Simulation summary

| formula | symmetry | functional | electronic density of states at the Fermi level N(E_F) [per eV per atom] |
|---|---|---|---|
| InLa5 | Cmmm | DFT-r2SCAN | 1.11 |